Simulation summary

formula	symmetry	theory	result
Rb2HfBrI5	I4mm, No. 107	PBEsol	cell volume V 724.6 Å³; number of atoms in the cell 18
ScAuSe2	R3m, No. 160	PBEsol	cell volume V (hexagonal axes) 273.4 Å³; number of atoms in the cell 12; volume per atom 22.78 Å³
zinc blende GaP	-	GFN1-xTB (tight binding)	cell volume V 180.3 Å³; number of atoms in the cell 8
MgO10	P4/mmm, No. 123	r2SCAN+D3(BJ)	cell volume V (11 atoms) 114.8 Å³
SnSiC2	P-4m2, No. 115	optB88-vdW	cell volume V (4 atoms) 54.02 Å³
Au2AlGaGe2Se8	C2, No. 5	HSE06	cell volume V (28 atoms) 702.1 Å³; volume per atom 25.07 Å³
In5SbSe2Te7	P3m1	r2SCAN+rVV10	cell volume V 452.7 Å³; number of atoms in the cell 15
RbCuBr2	P4_2/m, No. 84	r2SCAN+rVV10	cell volume V 313.6 Å³; number of formula units Z 2